MEAM (force field) predicts that Co$_{5}$NiAl$_{2}$ (I4/mmm, #139) has a cell volume (16 atoms) of 188.7 Å³. r2SCAN meta-GGA predicts that MnP-type palladium monogermanide (Pnma, #62) has a cell volume (Z = 4) of 129.1 Å³. r2SCAN meta-GGA gives Nb$_{2}$Cr$_{3}$Mn (P6$_{3}$/mmc, #194) a cell volume (12 atoms) of 167.8 Å³. r2SCAN meta-GGA gives Ni8H7 (Fm-3m) a cell volume of 390.6 Å³ and a number of formula units Z of 4. rVV10 predicts that CuOsCa$_{2}$O$_{6}$ (Fm$\bar{3}$m, #225) has a cell volume of 486.2 Å³, a number of atoms in the cell of 40 and a volume per atom of 12.16 Å³. r2SCAN+SOC predicts that Hf2Zr4Ga3N3 (P1) has a cell volume of 190.7 Å³ and a number of atoms in the cell of 12. DFT-LDA predicts that Pb$_{2}$GeSn (P$\bar{4}$m2, #115) has a cell volume of 128.7 Å³ and a number of formula units Z of 1. SCAN gives Mn$_{2}$PtNiSb$_{2}$ (P$\bar{6}$2m, #189) a cell volume of 312.0 Å³, a number of atoms in the cell of 18 and a volume per atom of 17.33 Å³. r2SCAN+rVV10 gives CuAsBr (R$\bar{3}$m, #166) a cell volume (hexagonal axes, Z = 6) of 411.3 Å³ and a volume per atom of 22.85 Å³. DFT (PBE) predicts that ScAlN$_{2}$ (C2, #5) has a cell volume of 241.5 Å³, a number of formula units Z of 6 and a volume per atom of 10.06 Å³. revPBE predicts that Zr2CAl MAX phase (P63/mmc) has a cell volume of 141.3 Å³ and a number of atoms in the cell of 8. DFT (PBEsol) predicts that Li2AuAlAs2 (R3m) has a cell volume (hexagonal axes, Z = 3) of 327.5 Å³ and a volume per atom of 18.20 Å³. MACE-MPA-0 (machine-learned potential) gives Ir4YBiO12 (C2/m) a cell volume (36 atoms) of 469.1 Å³. DFT (PBE) gives WMoGe$_{2}$Si$_{2}$ (C2/m, #12) a cell volume of 174.1 Å³ and a number of formula units Z of 2. HSE06 hybrid DFT predicts that Mn$_{2}$CoGe (F$\bar{4}$3m, #216) has a cell volume (16 atoms) of 214.6 Å³. r2SCAN meta-GGA predicts that In (Im-3m) has a cell volume (2 atoms) of 53.14 Å³ and a volume per atom of 26.57 Å³. DFT (PBEsol) gives Zn$_{2}$CdHg$_{3}$S$_{3}$Te$_{3}$ (Cm, #8) a cell volume of 658.9 Å³ and a number of atoms in the cell of 24. PET-MAD-S 1.6 (machine-learned potential) predicts that zinc molybdate (ZnMoO$_{4}$) (I4$_{1}$/a, #88) has a cell volume of 269.3 Å³ and a number of atoms in the cell of 24. r2SCAN meta-GGA gives Fe$_{4}$ZrN$_{5}$ (I$\bar{4}$, #82) a cell volume of 235.6 Å³ and a number of formula units Z of 2. r2SCAN meta-GGA predicts that Ta$_{2}$VMo$_{5}$ (I4/mmm, #139) has a cell volume of 253.4 Å³ and a number of atoms in the cell of 16. MACE-MPA-0 (machine-learned potential) gives Ni$_{5}$Cu$_{7}$ (P3m1, #156) a cell volume (12 atoms) of 138.1 Å³. r2SCAN+rVV10 predicts that TaMo2PtSe8 (P2/m) has a cell volume of 259.8 Å³ and a number of atoms in the cell of 12. r2SCAN meta-GGA predicts that Ag$_{4}$In (R$\bar{3}$m, #166) has a cell volume (hexagonal axes, 15 atoms) of 279.0 Å³. DFT (PBEsol) gives ordered Si$_{2.5}$Ge$_{0.5}$P$_{4}$ (R$\bar{3}$m, #166) a cell volume (hexagonal axes) of 722.4 Å³, a number of atoms in the cell of 42 and a volume per atom of 17.20 Å³. DFT (PBEsol) gives Cu$_{2}$In$_{2}$SnSb (P$\bar{4}$m2, #115) a cell volume (Z = 1) of 127.9 Å³ and a volume per atom of 21.31 Å³. PET-OMat-S (machine-learned potential) gives scandium fluoride (ScF$_{3}$) (Pm$\bar{3}$m, #221) a cell volume (Z = 1) of 67.35 Å³. Hartree-Fock predicts that CdZnAl$_{2}$In$_{2}$O$_{8}$ (Cm, #8) (remark: doubtful: this method may have relaxed the cell to another structure than the given one) has a cell volume of 335.7 Å³ and a number of formula units Z of 2. WC gives L12 TiZn3 (Pm-3m) a cell volume (Z = 1) of 56.62 Å³. DFT (PBE) predicts that Li2AgH3 (C2/m) has a cell volume (Z = 4) of 217.8 Å³. EAM (force field) predicts that Al2AuCu9 (P-3m1) has a cell volume (Z = 1) of 159.0 Å³ and a volume per atom of 13.25 Å³. r2SCAN+rVV10 gives SrSb6S8I4 (P-1) a cell volume (Z = 1) of 576.8 Å³. r2SCAN+rVV10 predicts that CsSb2O6 (Fd-3m) has a cell volume (72 atoms) of 1099 Å³.